compound; symmetry; functional; unit cell volume [Å³]; number of atoms in the cell
Ir6SrSiSb3; P-6m2, No. 187; DFT-r2SCAN; 193.8; 11